Calculated properties

We ran PET-MAD-S 1.6 (machine-learned potential) on Ca3In4Al2 (space group C2/m) and found that its heat of formation is -0.44 eV per atom.
We ran r²SCAN+rVV10 on Hf<sub>3</sub>Nb<sub>2</sub>Se<sub>9</sub>Te (space group No. 156) and found that its heat of formation is -1.25 eV per atom.
When LuB<sub>3</sub>O<sub>6</sub> (space group No. 29) is calculated with r2SCAN, the heat of formation is -2.89 eV per atom.
When Ca<sub>2</sub>PtP (space group No. 38) is calculated with r2SCAN, the heat of formation is -1.10 eV per atom.
When wurtz-stannite AgCd<sub>2</sub>GaS<sub>4</sub> is calculated with revPBE+D3, the heat of formation is -0.56 eV per atom.
We ran r²SCAN+rVV10 on Mg<sub>3</sub>O<sub>2</sub>S (space group No. 26) and found that its heat of formation is -2.51 eV per atom.
We ran r2SCAN on Fe<sub>6</sub>Ge<sub>5</sub> (space group No. 12) and found that its heat of formation is 0.05 eV per atom.
We ran RPA@r²SCAN on TaCo<sub>2</sub>B<sub>4</sub> (space group No. 71) and found that its heat of formation is -0.45 eV per atom.